Formula	Symmetry	Method	Result
BiIn<sub>4</sub>Mg<sub>5</sub>	No. 123	r2SCAN meta-GGA	interband part of Im ε(ω) at a photon energy of 0.5 eV 158; interband part of Im ε(ω) at a photon energy of 0.75 eV 45; interband part of Im ε(ω) at a photon energy of 1 eV 18; interband part of Im ε(ω) at a photon energy of 1.25 eV 11; interband part of Im ε(ω) at a photon energy of 1.5 eV 8.3; interband part of Im ε(ω) at a photon energy of 2 eV 15
B<sub>2</sub>CoHf<sub>2</sub>	No. 65	r2SCAN meta-GGA	interband part of Im ε(ω) at a photon energy of 0.5 eV 34; interband part of Im ε(ω) at a photon energy of 0.75 eV 29; interband part of Im ε(ω) at a photon energy of 1 eV 18; interband part of Im ε(ω) at a photon energy of 1.25 eV 15; interband part of Im ε(ω) at a photon energy of 1.5 eV 14; interband part of Im ε(ω) at a photon energy of 2 eV 13
AlAu<sub>3</sub>Zn<sub>2</sub>	No. 65	r2SCAN meta-GGA	interband part of Im ε(ω) at a photon energy of 0.5 eV 34; interband part of Im ε(ω) at a photon energy of 0.75 eV 26; interband part of Im ε(ω) at a photon energy of 1 eV 18; interband part of Im ε(ω) at a photon energy of 1.25 eV 15; interband part of Im ε(ω) at a photon energy of 1.5 eV 24; interband part of Im ε(ω) at a photon energy of 2 eV 22
Ni2RhZn	Cmmm	r2SCAN meta-GGA	interband part of Im ε(ω) at a photon energy of 3 eV 12; interband part of Im ε(ω) at a photon energy of 5 eV 6.6
CaPd2Ge	Cmcm	r2SCAN meta-GGA	interband part of Im ε(ω) at a photon energy of 3 eV 7.1; interband part of Im ε(ω) at a photon energy of 5 eV 4.1
AgGa<sub>2</sub>RhSc<sub>4</sub>	No. 166	r2SCAN meta-GGA	interband part of Im ε(ω) at a photon energy of 3 eV 12; interband part of Im ε(ω) at a photon energy of 5 eV 9.6
Al<sub>3</sub>Ni<sub>2</sub>PdZr<sub>3</sub>	No. 189	r2SCAN meta-GGA	interband part of Im ε(ω) at a photon energy of 0.5 eV 25; interband part of Im ε(ω) at a photon energy of 0.75 eV 36; interband part of Im ε(ω) at a photon energy of 1 eV 29; interband part of Im ε(ω) at a photon energy of 1.25 eV 27; interband part of Im ε(ω) at a photon energy of 1.5 eV 26; interband part of Im ε(ω) at a photon energy of 2 eV 29
SrCa3Sn12	P4/mmm	r2SCAN meta-GGA	interband part of Im ε(ω) at a photon energy of 0.5 eV 196; interband part of Im ε(ω) at a photon energy of 0.75 eV 135; interband part of Im ε(ω) at a photon energy of 1 eV 86; interband part of Im ε(ω) at a photon energy of 1.25 eV 47; interband part of Im ε(ω) at a photon energy of 1.5 eV 39; interband part of Im ε(ω) at a photon energy of 2 eV 19
Ga<sub>2</sub>LaMg<sub>3</sub>	No. 71	r2SCAN meta-GGA	interband part of Im ε(ω) at a photon energy of 0.5 eV 42; interband part of Im ε(ω) at a photon energy of 0.75 eV 35; interband part of Im ε(ω) at a photon energy of 1 eV 35; interband part of Im ε(ω) at a photon energy of 1.25 eV 37; interband part of Im ε(ω) at a photon energy of 1.5 eV 37; interband part of Im ε(ω) at a photon energy of 2 eV 31
Ba<sub>2</sub>CaIn<sub>3</sub>Sn<sub>4</sub>	No. 115	r2SCAN meta-GGA	interband part of Im ε(ω) at a photon energy of 3 eV 15; interband part of Im ε(ω) at a photon energy of 5 eV 4.7
B<sub>2</sub>Ni<sub>2</sub>Y	No. 15	r2SCAN meta-GGA	interband part of Im ε(ω) at a photon energy of 3 eV 11; interband part of Im ε(ω) at a photon energy of 5 eV 6.7
AlCa<sub>2</sub>P<sub>2</sub>Rh<sub>5</sub>	No. 127	r2SCAN meta-GGA	interband part of Im ε(ω) at a photon energy of 0.5 eV 36; interband part of Im ε(ω) at a photon energy of 0.75 eV 30; interband part of Im ε(ω) at a photon energy of 1 eV 31; interband part of Im ε(ω) at a photon energy of 1.25 eV 24; interband part of Im ε(ω) at a photon energy of 1.5 eV 21; interband part of Im ε(ω) at a photon energy of 2 eV 16
Ir<sub>5</sub>Nb<sub>2</sub>Ti	No. 55	r2SCAN meta-GGA	interband part of Im ε(ω) at a photon energy of 0.5 eV 72; interband part of Im ε(ω) at a photon energy of 0.75 eV 60; interband part of Im ε(ω) at a photon energy of 1 eV 47; interband part of Im ε(ω) at a photon energy of 1.25 eV 38; interband part of Im ε(ω) at a photon energy of 1.5 eV 35; interband part of Im ε(ω) at a photon energy of 2 eV 32
Ba<sub>3</sub>Cu<sub>2</sub>Sn<sub>7</sub>	No. 65	r2SCAN meta-GGA	interband part of Im ε(ω) at a photon energy of 3 eV 12; interband part of Im ε(ω) at a photon energy of 5 eV 4.7
LaRh<sub>3</sub>	No. 166	r2SCAN meta-GGA	interband part of Im ε(ω) at a photon energy of 3 eV 17; interband part of Im ε(ω) at a photon energy of 5 eV 8.7
IrSnZr	No. 190	r2SCAN meta-GGA	interband part of Im ε(ω) at a photon energy of 0.5 eV 24; interband part of Im ε(ω) at a photon energy of 0.75 eV 16; interband part of Im ε(ω) at a photon energy of 1 eV 22; interband part of Im ε(ω) at a photon energy of 1.25 eV 24; interband part of Im ε(ω) at a photon energy of 1.5 eV 19; interband part of Im ε(ω) at a photon energy of 2 eV 25